DFT results

Calculations on a (10-10) slab of hexagonal Ca10Pt7Si3 (space group P63/mcm, No. 193) (outermost layer 2 Ca, subsurface Si) with r2SCAN yield a workfunction of 2.9 eV. Calculations on monoclinic InCrF4 (space group C2/c, No. 15) with r2SCAN+U and PBEsol+U yield a ν of the strongest IR band of 509 cm⁻¹, an infrared intensity IIR of the strongest IR-active phonon of 724 km/mol, a combined IR intensity of all vibrational modes of 2388 km/mol and an ωLO,max of 616 cm⁻¹. Calculations on K2BaCdBr6 (space group R3) with r2SCAN+rVV10 yield an E_hull of 82 meV per atom, a cohesive energy Ec of 3.23 eV/atom and a mass per unit volume of 3.67 g/cm3. Calculations on tetragonal BaNiPF (space group P4/nmm, No. 129) with MACE-MPA-0 (machine-learned potential) (remark: doubtful: it relaxed to a cell whose proportions differ from the given one's by over 8%) yield a lowest q = 0 optical phonon frequency ν_opt (minus sign if imaginary) of 62.71 cm⁻¹.